Calculated properties

formula; space group; method; remark; result
orthorhombic perovskite barium zirconium sulfide; -; MACE-MPA-0 (machine-learned potential); -; "volume of the conventional unit cell 508.2 Å³; number of atoms in the cell 20; volume per atom 25.41 Å³"
PbGe3; R3m, No. 160; PBE; -; "volume of the conventional unit cell (hexagonal axes) 344.7 Å³; number of atoms in the cell 12"
pyrite-type MgSe2; -; r2SCAN+rVV10; -; volume of the conventional unit cell (12 atoms) 266.8 Å³
Hg4SSe2Te; P3m1, No. 156; MACE-MPA-0 (machine-learned potential); -; "volume of the conventional unit cell 504.6 Å³; number of formula units Z 2"
FeN; Fm-3m; MACE-MPA-0 (machine-learned potential); not the ground state; volume of the conventional unit cell (Z = 4) 68.28 Å³
Bi3SbSe2Te4; R3m, No. 160; rVV10; -; "volume of the conventional unit cell (hexagonal axes) 1002 Å³; number of formula units Z 3"
BiAuO2; C2/m; r²SCAN; -; "volume of the conventional unit cell 274.9 Å³; number of formula units Z 4; volume per atom 17.18 Å³"
Sc3ZrC2Sb2; P3m1; r²SCAN; -; "volume of the conventional unit cell 143.9 Å³; number of atoms in the cell 8; volume per atom 17.99 Å³"
Li4Pd2SnGe; R3m, No. 160; r2SCAN+rVV10; -; "volume of the conventional unit cell (hexagonal axes, 24 atoms) 350.6 Å³; volume per atom 14.61 Å³"
ScSbSe2S; Pm; r2SCAN+D3(BJ); -; "volume of the conventional unit cell 252.2 Å³; number of atoms in the cell 10; volume per atom 25.22 Å³"
manganese bismuth telluride; R-3m, No. 166; rev-vdW-DF2; -; "volume of the conventional unit cell (hexagonal axes, Z = 3) 663.4 Å³; volume per atom 31.59 Å³"
Pd4Cu3Ga; I4/mmm; PET-MAD-S 1.6 (machine-learned potential); -; "volume of the conventional unit cell (16 atoms) 215.0 Å³; volume per atom 13.43 Å³"
Ni3PtBe4; Im-3m, No. 229; r²SCAN; -; "volume of the conventional unit cell 151.0 Å³; number of formula units Z 2"
Pd5Cu3; P4/mmm, No. 123; EAM (force field); -; "volume of the conventional unit cell (Z = 1) 110.4 Å³; volume per atom 13.80 Å³"
Hf3NbAl2C2; P3m1, No. 156; PET-MAD-S 1.6 (machine-learned potential); -; volume of the conventional unit cell (Z = 1) 126.9 Å³
SrLiAs; P63/mmc, No. 194; LDA; -; volume of the conventional unit cell (Z = 2) 133.9 Å³
high-temperature clinoenstatite (MgSiO3); C2/c; PET-OMat-S (machine-learned potential); -; volume of the conventional unit cell (40 atoms) 420.2 Å³
Eu2Cu2In; Immm, No. 71; HSE06; -; "volume of the conventional unit cell 251.4 Å³; number of atoms in the cell 10"
HfNi8; I4/mmm, No. 139; MACE-MPA-0 (machine-learned potential); -; "volume of the conventional unit cell 212.9 Å³; number of formula units Z 2"
Fe7Co7Si2; P-43m, No. 215; r²SCAN; -; volume of the conventional unit cell (Z = 1) 178.6 Å³
RbK2NaI4; P2/m, No. 10; rev-vdW-DF2; -; "volume of the conventional unit cell 342.6 Å³; number of atoms in the cell 8; volume per atom 42.82 Å³"
Cu2SOH2; Pmn21, No. 31; PBEsol; -; "volume of the conventional unit cell 156.2 Å³; number of formula units Z 2"
LiHf3AlC4; R3m; r²SCAN; -; volume of the conventional unit cell (hexagonal axes, 27 atoms) 312.7 Å³
SnGe; P63/mmc, No. 194; GFN1-xTB (tight binding); doubtful: it relaxed to a cell whose proportions differ from the given one's by over 8%; "volume of the conventional unit cell 85.88 Å³; number of formula units Z 2"